First-principles data

r2SCAN gives MgTiIr$_2$ (Fm$\bar{3}$m, cubic) (at 600 K) a cubic forces at classical thermal displacements percent of harmonic of 14, a four phonon percent of heat carrying phonons scattering of 10 and a tunnelling percent of conductivity of 1.

r2SCAN predicts that Y$_4$C$_7$ (P2$_1$/c, monoclinic) (at 600 K) has a cubic forces at classical thermal displacements percent of harmonic of 22, a four phonon percent of heat carrying phonons scattering of 12 and a tunnelling percent of conductivity of 12.

r²SCAN+rVV10 gives RbI$_3$ (Pnma, orthorhombic) (at 300 K) a cubic forces at classical thermal displacements percent of harmonic of 28, a four phonon percent of heat carrying phonons scattering of 14 and a tunnelling percent of conductivity of 33.

r2SCAN gives SmBi$_2$O$_4$Cl (P4/mmm, tetragonal) (at 600 K) a cubic forces at classical thermal displacements percent of harmonic of 21, a four phonon percent of heat carrying phonons scattering of 16 and a tunnelling percent of conductivity of 11.